We ran r2SCAN on Cl in Cu at 550 K and found that its grain boundary segregation free energy is -1.09 eV, its segregation energy at the most favorable site is -1.34 eV and its volume increase per atom of solute in solid solution is 8.57 Å³.